| Formula | Symmetry | Case | Functional | Remark | Result |
|---|---|---|---|---|---|
| monoclinic CdSe₃Zn₂ | Cc | (010) facet | RPBE | relaxed again to a volume 9% larger than its try's | adsorption energy of H by RPBE 1.43 eV |
| orthorhombic Pd₃Te₂ | Cmcm | (110) facet | RPBE | - | adsorption energy of H by RPBE 0.02 eV; adsorption energy of CO by RPBE -0.539 eV; adsorption energy of H less that of CO by RPBE 0.56 eV |